Calculated properties

When C8H10CdClN5O2S2 (P2_1, no. 4) is calculated with r2SCAN+rVV10, the electron density-of-states effective mass is 2.3 m_0, the NC (300 K) is 8.7e+19 cm⁻³, the energy separation to the next conduction band is 0.21 eV, the effective mass of holes is 5.9 m_0, the hole density-of-states effective mass is 6.4 m_0 and the 300 K effective density of valence-band states NV is 4e+20 cm⁻³.
When dicalcium stannide (100)/Ag2BaSnS4 (001) is calculated with r2SCAN+rVV10, the work of separation is 1.25 J m⁻², the shortest interfacial contact distance is 2.64 Å and the interfacial dipole energy is -1.64 eV.
We ran r2SCAN+rVV10 on Li2SnBr4 (C2/m, no. 12) and found that its electron density-of-states effective mass is 0.48 m_0, its NC (300 K) is 8.5e+18 cm⁻³, its energy separation to the next conduction band is 1.12 eV, its effective mass of holes is 0.85 m_0, its hole density-of-states effective mass is 3.1 m_0 and its 300 K effective density of valence-band states NV is 1.3e+20 cm⁻³.
We ran r2SCAN on BaPtZnSn2 (P4/nmm, no. 129) and found that its second-order elastic constant C11 is 113 GPa, its second-order elastic constant C12 is 34.4 GPa, its second-order elastic constant C13 is 54.5 GPa, its second-order elastic constant C33 is 105 GPa, its second-order elastic constant C44 is 28.5 GPa and its second-order elastic constant C66 is 29.0 GPa.
We ran r2SCAN+U on Cu2CoF6 (Cc, no. 9) (remark: without LO-TO splitting) and found that its highest Γ-point phonon frequency is 573 cm⁻¹.
We ran r2SCAN shifted to the HSE06 gap on BaInOsO6 (P312, no. 149) and found that its refractive index extrapolated to infinite wavelength is 2.41, its optical dielectric constant is 5.83, its refractive index at a wavelength of 589 nm is 2.14, its zero-frequency electronic birefringence Δn(0) is 0.275, its birefringence at 589 nm is 0.552 and its direct absorption edge (α = 1 μm⁻¹) is 1.49 eV.
We ran r2SCAN on Ca2Pd6P (R-3m, no. 166) and found that its intraband plasma frequency is 3.45 eV, its root mean square (RMS) electron velocity on the Fermi surface is 5.45 ×10⁵ m/s, its ρ0 × λ is 23.9 ×10⁻¹⁶ Ω m², its minimum unscreened plasma frequency is 3.44 eV, its maximum plasma frequency is 3.45 eV and its ρ × λ (best axis) is 23.7 ×10⁻¹⁶ Ω m².
We ran LDA on Nb3Mo3Al2 (Pmm2, no. 25) (remark: doubtful: it includes the strain energy of another functional's geometry) and found that its ΔEf is -0.21 eV/atom.
We ran HSE06 on a substitutional P impurity at the Si site (PSi) in Hf18.18Si18.18N18.18O45.45 glass (site-to-site average) (remark: this method missed its lab check in oxides; a learned potential made the glass; only 1 of 6 sites gave a value) and found that its vertical level position in the gap measured from EV, charge change 0 to +1 is 1.60 eV and its vertical trap depth below the conduction band edge for q = 0 → +1 is 2.71 eV.
When In substituting for Sb (site 1 of 2) in Y6Bi2Sb3Te (P-1) (1 in 9) is calculated with PBEsol, the DOS near EF (about ±0.4 eV) is 0.266 states/eV per atom.
When InIBr (C2, no. 5) is calculated with r2SCAN+rVV10, the ΔEf is -0.72 eV/atom.
When Mn2Al (I4/mmm) is calculated with r2SCAN, the worst-axis ρ0λ is 18.7 ×10⁻¹⁶ Ω m².